First-principles data

compound; space group; case; theory; remark; result
rubidium iron molybdate (RbFeMo2O8); P-3, trigonal; (10-10) surface, 4.9 Å film; PBEsol+SOC; not the ground state; "maximum atom-resolved spin moment 2.540 Bohr magnetons; maximum magnitude of the site-projected orbital moment 0.017 Bohr magnetons"
Co4Pt; I4/m, tetragonal; -; r2SCAN; -; computed energy band gap 0.00 eV
LaAlGe2; Cmcm; -; r2SCAN; -; "ωp 5.23 eV; root-mean-square Fermi velocity 8.17 ×10⁵ m/s; product of electrical resistivity ρ and carrier mean free path λ 16.5 ×10⁻¹⁶ Ω m²; ωp,min 2.74 eV; ħω_p (max) 7.11 eV; best-axis ρλ 9.78 ×10⁻¹⁶ Ω m²"
CuRhSr2; R3m, rhombohedral; -; r²SCAN+rVV10; -; heat of formation -0.18 eV per atom
AlN6Sc3Y2; C2, monoclinic; V_Y^{0} center (site 1 of 2), 48-atom cell; r²SCAN+D3(BJ); doubtful: the moment doesn't fit the electron count, so bands are partly filled on this k-mesh; "computed maximum bandgap in the neighbourhood of the Fermi energy 0.899 eV; computed ε(lowest unoccupied) − ε(highest occupied) 0.000 eV"
cubic GeTe (110) with a t-ZrO2 (001) overlayer, coincidence cell 3; -; -; r²SCAN+rVV10 with HSE06 band edges; -; "valence band step from GeTe to ZrO2 -4.41 eV; conduction band step from GeTe to ZrO2 1.01 eV"
NiPd2Tc3; P21/m, monoclinic; -; r2SCAN; -; net magnetization 0.00 μB per atom
Fe4Ge3Si3; C222, orthorhombic; +1.5% uniaxial strain along [001], other dimensions held; r2SCAN; -; "mean NN distance 2.266 Å; shortest center-to-vertex distance in the Fe coordination polyhedron 2.243 Å; longest Fe–neighbour distance in the first coordination sphere 2.929 Å"
Ag6Au12Pt; R-3, rhombohedral; -; r2SCAN; -; DOS at EF 0.29 per eV per atom
GeNaS7Sm3; P63, hexagonal; -; r2SCAN; -; heat of formation -1.80 eV per atom
MgO16W4Zn3; P2, monoclinic; -; r2SCAN; -; "hole eff. mass (11° from [10−1]) 2.1 mₑ; hole effective mass along the b axis 4.1 mₑ; hole eff. mass (12° from [101]) 5.5 mₑ"
CuNdS2; P21/c, monoclinic; -; r2SCAN; -; B0 81 GPa